Calculated properties

r2SCAN gives Ga2 Pt3 (space group R-3) a r2SCAN electron-phonon resistivity at room temperature in the lowest-resistivity direction of 19.91 μΩ cm, a ρ_max/ρ_min over crystal directions in r2SCAN of 1.18, a phonon-limited resistivity at 77 K from the Ziman formula (r2SCAN) of 4.53 μΩ cm, a r2SCAN phonon-limited TCR at room temperature of 0.346 % per K, an electron transport lifetime τtr at room temperature (Drude model, r2SCAN) of 13.1 fs and a Drude plasma frequency calculated with r2SCAN of 4.10 eV.